* Br3RbTi (space group P-1): r2SCAN+U+rVV10 vibrational free energy F_vib at T = 50 K 18 meV per atom, vibrational free energy F_vib at T = 100 K 10 meV per atom, vibrational free energy F_vib at T = 200 K -22 meV per atom, vibrational free energy F_vib at T = 298 K -64 meV per atom, vibrational free energy F_vib at T = 600 K -240 meV per atom, vibrational free energy F_vib at T = 1000 K -533 meV per atom
* InPdRu2Sc4 (space group R-3m): r²SCAN CIE L* 72, a* (CIELAB colour) -2, CIE b* 3, chroma C* 3
* As7In8Sb (space group F-43m): r2SCAN+rVV10 E_f -0.33 eV/atom
* As2CeO2YZn2 (space group P4mm): r²SCAN avg. Bader charge (Ce) 1.99 e, avg. Bader charge (Y) 2.15 e, avg. Bader charge (Zn) 0.51 e, avg. Bader charge (As) -1.21 e, avg. Bader charge (O) -1.38 e
* Bi2Mo3O12 (space group Pbcn): r²SCAN electron self-trapping energy 0.79 eV, depth of the electron polaron state below the conduction band minimum 2.01 eV, energy gain from electron self-localization on a metal or metalloid atom 0.79 eV
* Co5Ir (space group C2/m): r²SCAN single-crystal elastic constant C46 -3.6 GPa
* Ca2Mn2Si4O11(OH)4·2H2O (space group C2): r2SCAN+U and HSE06 (remark: signs depend on the cell's orientation) piezoelectric tensor component e14 0.07 C/m2, piezoelectric tensor component e16 0.05 C/m2, piezoelectric tensor component e21 -0.06 C/m2, piezoelectric tensor component e22 0.08 C/m2, piezoelectric tensor component e23 0.05 C/m2, piezoelectric tensor component e25 0.13 C/m2
* YPt2B2C (space group I4/mmm), -2% uniaxial strain along [001]: r²SCAN atomic volume 12.7 A^3/atom
* BiInSn (110) surface (space group F-43m), 12.9 Å thick: r²SCAN surface formation energy 0.27 J/m^2
* AsCa2NaO (space group P4/mmm), with the lattice vectors of NaCa2SbO: PBEsol+D3(BJ) computed band gap 0.99 eV
* NaNdO4Ti (space group P4/nmm): r²SCAN E_f -3.22 eV/atom
* HgRb2SnTe4 (space group I-42m): HSE06 + SOC intrinsic Seebeck coefficient at 600 K with DOS scattering -836 uV/K, intrinsic Seebeck coefficient at 900 K with DOS scattering -568 uV/K